{"formula": "BiYOS2", "sg": "Ima2, orthorhombic", "xc": "DFT-PBEsol", "total (electronic + ionic) dielectric constant": 59.1}
{"formula": "AgCa", "sg": "Cmcm, orthorhombic", "xc": "DFT-r2SCAN", "calcium phonon band centre [cm^-1]": 140, "silver phonon band centre [cm^-1]": 82}